Calculated properties

Task: estimate the r²SCAN with HSE06 band edges result for a vacancy on the O sublattice (V_O) in R-Nb2O5 (#12) (Wyckoff position 4i (0.15, 0, 0.51), at the chemical potential limit that most favours the defect) (remark: further charges may be stable).
Answer: E_form at the VBM (q = +2) -5.03 eV and E_form at the VBM (q = +1) -1.70 eV

Q: What does r²SCAN with HSE06 band edges give for antisite Sr on the Sc sublattice (Sr_Sc) in SrSc2S4 (#62) (Wyckoff position 4c at (0.06, 0.25, 0.39), growth conditions giving the defect its lowest formation energy) (remark: further charges may be stable)?
A: The E_form at the VBM (q = +1) is 2.37 eV, the E_form at the VBM (q = 0) is 1.69 eV and the E_form at the VBM (q = -1) is 1.98 eV.

Task: estimate the r²SCAN with HSE06 band edges result for Mg incorporated on the Ga sublattice (Mg_Ga) in Sr2GaSbO6 (#87) (in the growth limit that most favours this defect) (remark: further charges may be stable).
Answer: E_form at the VBM (q = +1) 1.15 eV and E_form at the VBM (q = -1) 1.62 eV

Task: estimate the r²SCAN with HSE06 band edges result for Li incorporated on the Sr sublattice (Li_Sr) in strontianite (SrCO3) (in the growth limit that most favours this defect) (remark: further charges may be stable).
Answer: E_form at the VBM (q = 0) 1.54 eV and E_form at the VBM (q = -1) 3.39 eV

Q: What does r²SCAN with HSE06 band edges give for Pb on Bi's site in Ca2BiVO6 (Cmc21) (in the growth that favours it most)?
A: The E_form at the VBM (q = 0) is 0.54 eV and the E_form at the VBM (q = -1) is 2.04 eV.

Task: estimate the r²SCAN with HSE06 band edges result for Tb on Ca's site in CaTiTeO6 (P312) (in the growth that favours it most).
Answer: E_form at the VBM (q = +1) -2.73 eV

Task: estimate the r²SCAN with HSE06 band edges result for Si incorporated on the P sublattice (Si_P) in cubic AlP (in the growth limit that most favours this defect).
Answer: E_form at the VBM (q = +1) 1.29 eV, E_form at the VBM (q = 0) 1.58 eV and E_form at the VBM (q = -1) 2.51 eV

Q: What does r²SCAN with HSE06 band edges give for C on O's site in WO3 (P21/c) (site 4e at 0.25 0.18 0.49, in the growth that favours it most)?
A: The E_form at the VBM (q = +4) is -7.14 eV.

Q: What does r²SCAN+rVV10 with HSE06 band edges give for Si on Al's site in CuAlSnSe4 (I-4) (in the growth that favours it most)?
A: The E_form at the VBM (q = +1) is -0.45 eV and the E_form at the VBM (q = -1) is 2.32 eV.

Q: What does r²SCAN with HSE06 band edges give for antisite Bi on the In sublattice (Bi_In) in Bi3InMo2O12 (#15) (in the growth limit that most favours this defect) (remark: further charges may be stable)?
A: The E_form at the VBM (q = +2) is -2.39 eV, the E_form at the VBM (q = +1) is -0.96 eV and the E_form at the VBM (q = 0) is 0.36 eV.

Task: estimate the r²SCAN+rVV10 with HSE06 band edges result for a vacancy on the Ga sublattice (V_Ga) in AgGaP2Se6 (#163) (in the growth limit that most favours this defect) (remark: further charges may be stable).
Answer: E_form at the VBM (q = -2) 2.21 eV

Q: What does r²SCAN with HSE06 band edges give for Li on Be's site in CdBeSe2 (Pna21) (in the growth that favours it most) (remark: further charges may be stable)?
A: The E_form at the VBM (q = 0) is 0.96 eV and the E_form at the VBM (q = -1) is 1.44 eV.

Q: What does r²SCAN with HSE06 band edges give for N incorporated on the O sublattice (N_O) in LiNbO3-type ZnSnO3 (in the growth limit that most favours this defect)?
A: The E_form at the VBM (q = 0) is 2.78 eV and the E_form at the VBM (q = -1) is 5.07 eV.

Task: estimate the r²SCAN+rVV10 with HSE06 band edges result for N incorporated on the S sublattice (N_S) in Ta2Sb2S7 (#44) (4d site at (0, 0.11, 0.85), at the chemical potential limit giving the lowest defect formation energy) (remark: further charges may be stable).
Answer: E_form at the VBM (q = 0) 1.51 eV and E_form at the VBM (q = -1) 1.60 eV

Q: What does r²SCAN with HSE06 band edges give for Na incorporated on the Zr sublattice (Na_Zr) in ferroelectric orthorhombic ZrO2 (in the growth limit that most favours this defect) (remark: further charges may be stable)?
A: The E_form at the VBM (q = 0) is 4.83 eV, the E_form at the VBM (q = -1) is 5.89 eV, the E_form at the VBM (q = -2) is 7.43 eV and the E_form at the VBM (q = -3) is 8.69 eV.

Task: estimate the r²SCAN with HSE06 band edges result for Be incorporated on the B sublattice (Be_B) in Zn4B6O13 (#217) (in the growth limit that most favours this defect) (remark: further charges may be stable).
Answer: E_form at the VBM (q = 0) 1.82 eV and E_form at the VBM (q = -1) 3.56 eV